Computed values

According to r2SCAN + spin-orbit coupling, CB electrons in BaAgTeF (space group P4/nmm) has a Seebeck coefficient at 600 K (doping 1e+18 per cm³) of -453 μV/K, a Seebeck coefficient at 600 K (doping 1e+19 per cm³) of -262 μV/K, a Seebeck coefficient at 600 K (doping 1e+20 per cm³) of -124 μV/K and a Seebeck coefficient at 600 K (doping 1e+21 per cm³) of -78 μV/K.
At the HSE06 + spin-orbit coupling level, holes in double perovskite LiLa2NbO6 shows a Seebeck coefficient at 600 K (doping 1e+18 per cm³) of 828 μV/K, a Seebeck coefficient at 600 K (doping 1e+19 per cm³) of 629 μV/K, a Seebeck coefficient at 600 K (doping 1e+20 per cm³) of 431 μV/K and a Seebeck coefficient at 600 K (doping 1e+21 per cm³) of 232 μV/K.
According to HSE06 + spin-orbit coupling, CB electrons in CuInTeS (space group Cc) has a Seebeck coefficient at 600 K (doping 1e+18 per cm³) of -320 μV/K, a Seebeck coefficient at 600 K (doping 1e+19 per cm³) of -145 μV/K and a Seebeck coefficient at 600 K (doping 1e+20 per cm³) of -58 μV/K.
At the HSE06 + spin-orbit coupling level, electrons in BaGe (space group Cmcm) shows a Seebeck coefficient at 600 K (doping 1e+18 per cm³) of -11 μV/K, a Seebeck coefficient at 600 K (doping 1e+19 per cm³) of -11 μV/K, a Seebeck coefficient at 600 K (doping 1e+20 per cm³) of -14 μV/K and a Seebeck coefficient at 600 K (doping 1e+21 per cm³) of -33 μV/K.
According to HSE06 + spin-orbit coupling, holes in Na2UTeO7 (space group Ama2) (remark: The holes are so heavy that they may hop rather than move in bands, which the calculation assumes) has a Seebeck coefficient at 600 K (doping 1e+18 per cm³) of 793 μV/K, a Seebeck coefficient at 600 K (doping 1e+19 per cm³) of 594 μV/K, a Seebeck coefficient at 600 K (doping 1e+20 per cm³) of 396 μV/K and a Seebeck coefficient at 600 K (doping 1e+21 per cm³) of 196 μV/K.
According to r2SCAN + spin-orbit coupling, CB electrons in AgAlTeS (space group I212121) has a Seebeck coefficient at 600 K (doping 1e+18 per cm³) of -397 μV/K, a Seebeck coefficient at 600 K (doping 1e+19 per cm³) of -208 μV/K and a Seebeck coefficient at 600 K (doping 1e+20 per cm³) of -71 μV/K.
At the HSE06 + spin-orbit coupling level, electrons in PbSO4 (space group Pnma) shows a Seebeck coefficient at 600 K (doping 1e+18 per cm³) of -752 μV/K, a Seebeck coefficient at 600 K (doping 1e+19 per cm³) of -554 μV/K, a Seebeck coefficient at 600 K (doping 1e+20 per cm³) of -356 μV/K and a Seebeck coefficient at 600 K (doping 1e+21 per cm³) of -166 μV/K.
According to HSE06 + spin-orbit coupling, holes in AuGaO2 (space group R-3m) has a Seebeck coefficient at 600 K (doping 1e+18 per cm³) of 674 μV/K, a Seebeck coefficient at 600 K (doping 1e+19 per cm³) of 476 μV/K, a Seebeck coefficient at 600 K (doping 1e+20 per cm³) of 284 μV/K and a Seebeck coefficient at 600 K (doping 1e+21 per cm³) of 126 μV/K.